* Ca3EuO12V4 in Pm: r2SCAN+U Ca 3d contribution to N(EF) in states per eV per Ca atom 0.005, Eu 5d contribution to N(EF) in states per eV per Eu atom 0.021, Eu 4f contribution to N(EF) in states per eV per Eu atom 3.54, V 3d contribution to N(EF) in states per eV per V atom 0.26, O 2p contribution to N(EF) in states per eV per O atom 0.031
* Na3FeO3 in Cc: r2SCAN+U ∂Eg/∂p 39.2 meV/GPa, calculated band gap volume deformation potential -2.33 eV, calculated hydrostatic deformation potential of the lowest direct gap (dE/d ln V) -2.46 eV, logarithmic derivative of the magnetic moment with respect to volume 0.04, bulk modulus B 59.5 GPa